| formula | space group | case | theory | result |
|---|---|---|---|---|
| tetragonal LaRh₂ZnSi | P4/nmm, no. 129 | - | DFT-r2SCAN | ε2 at 0.5 eV excluding the intraband (Drude) term 55; ε2 at 0.75 eV excluding the intraband (Drude) term 42; ε2 at 1 eV excluding the intraband (Drude) term 28; ε2 at 1.25 eV excluding the intraband (Drude) term 24; ε2 at 1.5 eV excluding the intraband (Drude) term 25; ε2 at 2 eV excluding the intraband (Drude) term 20 |
| orthorhombic Cr₂Ni | Fmmm, no. 69 | with the lattice vectors of Nb₂Ni | DFT-PBEsol | lowest zone-center optical phonon frequency (negative if imaginary) -114.3 cm⁻¹ |
| Pb5Zr4TiO15 | Cm | - | DFT-r2SCAN | powder SHG coefficient 4.91 pm/V; largest nonlinear optical coefficient d with fundamental and second harmonic polarised in the same direction 8.20 pm/V; Miller's rule coefficient Δ 0.053 pm/V |
| PtBi5 | Cm | - | r²SCAN+rVV10 | ε2 at 0.5 eV excluding the intraband (Drude) term 90; ε2 at 0.75 eV excluding the intraband (Drude) term 84; ε2 at 1 eV excluding the intraband (Drude) term 67; ε2 at 1.25 eV excluding the intraband (Drude) term 53; ε2 at 1.5 eV excluding the intraband (Drude) term 42; ε2 at 2 eV excluding the intraband (Drude) term 33 |
| tetragonal Sc₄CoRh₃ | P4/mmm, no. 123 | - | DFT-r2SCAN | magnetic moment on the cobalt atom 1.24 Bohr magnetons |
| SrRu2Ga5 | Immm | - | DFT-r2SCAN | Sr 4d partial density of states at the Fermi level per eV per Sr atom 0.36; Ru 4d partial density of states at the Fermi level per eV per Ru atom 0.85; Ga 4s partial density of states at the Fermi level per eV per Ga atom 0.034; Ga 4p partial density of states at the Fermi level per eV per Ga atom 0.30 |
| rhombohedral Y₂NiAl₆Si₄ | R3̄m, no. 166 | - | DFT-r2SCAN | unscreened Drude plasma energy 3.78 eV; minimum Drude plasma frequency over polarization directions 2.25 eV; ħω of the lowest plasmon 15.77 eV; solar absorptance of an opaque sample 49 %; T_lum (film thickness 10 nm) 25 %; width of the photon-energy range with hyperbolic dispersion 0.06 eV |
| orthorhombic ZrFe₄Si₂ | Pnnm, no. 58 | - | DFT-r2SCAN | √⟨u²⟩ per Cartesian component for Zr at 298 K 0.073 Å; √⟨u²⟩ per Cartesian component for Fe at 298 K 0.067 Å; √⟨u²⟩ per Cartesian component for Si at 298 K 0.070 Å |
| hexagonal Nb₂V₃Ir | P6₃/mmc, no. 194 | - | DFT-r2SCAN | Nb 4d partial density of states at the Fermi level per eV per Nb atom 0.79; V 3d partial density of states at the Fermi level per eV per V atom 0.94; Ir 5d partial density of states at the Fermi level per eV per Ir atom 0.63 |
| LiPbSeI | R3m | - | DFT-HSE06 | calculated E_gap 2.12 eV |
| P-31m Ta2N(0001) on R3m MoS2(0001) | - | - | r²SCAN+rVV10 | shortest interatomic distance across the interface 2.46 Å; interface dipole -0.06 eV |
| tetragonal Hf₂TaPt₉ | P4/mmm, no. 123 | - | DFT-r2SCAN | CIELAB lightness L* 78; CIE a* 3; b* -4; chroma in the CIE L*a*b* colour space 5 |